{"compound": "Tl2AgTaS4", "space_group": "P21/c", "method": "HSE", "calculated band gap E_g [eV]": 2.8}
{"compound": "ZrIr3 (100) covered by Ru4Si3 (001)", "method": "r2SCAN+rVV10", "interfacial work of separation [J m-2]": 4.87, "shortest interatomic distance across the interface [Å]": 2.26, "Φ(Ru4Si3) − Φ(ZrIr3) [eV]": -0.23}
{"compound": "FePdCu2", "space_group": "P4mm", "method": "GGA-PBEsol", "D(E) averaged from about 0.2 eV below to about 0.2 eV above E_F [states/eV per atom]": 0.598, "mean magnitude of the group velocity on the Fermi surface [10⁵ m/s]": 4.450, "spin polarization P close to the Fermi level [%]": -43.24, "isotropic shear modulus μ (Hill approximation) [GPa]": 67.96, "Hill Young's modulus E_H [GPa]": 180.8, "C11 [GPa]": 280.1}
{"compound": "Cu2Sb2S5", "space_group": "C2/m", "method": "r2SCAN+rVV10", "Drude plasma frequency [eV]": 2.39, "RMS Fermi velocity [×10⁵ m/s]": 2.90, "bulk resistivity × electron mean free path [×10⁻¹⁶ Ω m²]": 26.6, "min. plasma freq. [eV]": 1.64, "largest principal plasma frequency [eV]": 3.09, "ρλ product along the best axis [×10⁻¹⁶ Ω m²]": 16.0}